First-principles data

Compound	Symmetry	Theory	Remark	Result
Er6NiI10	P-1	HSE06	4f levels left out	calculated direct gap Eg^dir 1.13 eV; bandgap calculated with spin–orbit coupling (SOC) 0.98 eV; calculated smallest direct gap including spin–orbit coupling (SOC) 1.10 eV
Cs6SrCl8	R-3	r2SCAN+rVV10	-	calculated direct gap Eg^dir 5.33 eV
NaErP2S6	P-1	HSE06	4f levels left out	calculated direct gap Eg^dir 3.57 eV; bandgap calculated with spin–orbit coupling (SOC) 3.54 eV
C4H3ClO4	P2_1/c	HSE06	-	calculated direct gap Eg^dir 4.92 eV; bandgap calculated with spin–orbit coupling (SOC) 4.82 eV